Calculated properties

r²SCAN run on AlNiHo [#189] finished: Tc (μ* = 0.10, no 4f moments) = 2.8 K, Tc (μ* = 0.16, no 4f moments) = 1.1 K
r²SCAN run on SnPdTb [#62] finished: Tc (μ* = 0.10, no 4f moments) = 0.93 K, Tc (μ* = 0.16, no 4f moments) = 0.23 K